Formula & Symmetry & Theory & Result \\
\hline
ThAg₂P₂ & P3̄m1 & r²SCAN & field gradient Vzz (P) 1.36 ×10²¹ V/m²; field gradient's asymmetry (P) 0.00 \\
metascolecite (CaAl₂Si₃O₁₀·2H₂O) & - & r²SCAN & field gradient Vzz (Ca) 2.56 ×10²¹ V/m²; field gradient's asymmetry (Ca) 0.12; quadrupole coupling size (Ca) 2.53 MHz; highest NQR line (Ca) 0.541 MHz \\